{"formula": "YMn2Ga2C", "sg": "P4/mmm", "xc": "r²SCAN", "unscreened free-electron (Drude) plasma energy [eV]": 3.08, "smallest principal Drude plasma energy ħω_p [eV]": 3.02, "lowest-energy plasmon [eV]": 15.22, "solar absorptivity of the opaque material [%]": 46, "luminous transmittance T_lum for a 10 nm thin film [%]": 24, "hyperbolic window width [eV]": 0.00}
{"formula": "Cmcm SnSe(010) on I-4 BAsO4(100)", "xc": "r2SCAN+rVV10", "work of separation W_sep [J/m2]": 0.20, "shortest interfacial contact distance [angstrom]": 2.67, "potential step due to the interface dipole [eV]": -0.42}
{"formula": "Ca3Ni4Al4", "sg": "#217", "xc": "r²SCAN", "V/N [Å³ per atom]": 18.2}
{"formula": "Tl2SnO3", "sg": "#62", "xc": "r2SCAN with the gap of HSE06, with independent particles", "extinction coefficient κ of the film at a wavelength of 365 nm": 0.80, "film RI at 365 nm": 3.06}
{"formula": "WMo2Se6", "sg": "P3m1", "xc": "r2SCAN with spin–orbit coupling", "remark": "The undoped crystal's own electrons and holes change the coefficient by 10 μV/K or more up to 10¹⁸ per cm³ at 900 K, and the second set's often at heavier doping and lower temperature too. Those values hang on the gap, and on giving electrons and holes the same relaxation time. r2SCAN usually makes a gap too narrow. HSE06 gives these bands a gap of 1.30 eV", "σa/τ (undoped, 600 K) [×10¹⁸ per Ω m s]": 0.00059, "σa/τ (undoped, 900 K) [×10¹⁸ per Ω m s]": 0.029}
{"formula": "TbDyCl3", "sg": "#12", "xc": "r2SCAN+rVV10", "electron effective mass m* [m_e]": 1.40}
{"formula": "AuSnAs", "sg": "#5", "case": "p-type conduction", "xc": "r2SCAN with spin–orbit coupling", "remark": "The undoped crystal's own electrons and holes change the coefficient by 10 μV/K or more up to 10¹⁹ per cm³ at 300 K, up to 10²⁰ at 600 K and up to 10²⁰ at 900 K, and the second set's often at heavier doping and lower temperature too. Those values, of which some even have their sign reversed, hang on the gap, and on giving electrons and holes the same relaxation time. r2SCAN usually makes a gap too narrow. HSE06 gives these bands a gap of 0.14 eV", "Seebeck coefficient (1e+18 cm⁻³ doping, 300 K) [uV/K]": -33, "Seebeck coefficient (1e+19 cm⁻³ doping, 300 K) [uV/K]": 130, "Seebeck coefficient (1e+20 cm⁻³ doping, 300 K) [uV/K]": 98, "Seebeck coefficient (1e+21 cm⁻³ doping, 300 K) [uV/K]": 35}
{"formula": "MgHg2Se3", "sg": "Imm2", "case": "Se vacancy, site 4d at 0 0.16 0.25, in the growth that favours it most", "xc": "r2SCAN+rVV10 with HSE06 band edges", "remark": "further charges may be stable", "defect formation energy with EF halfway between the VBM and CBM [eV]": 0.98}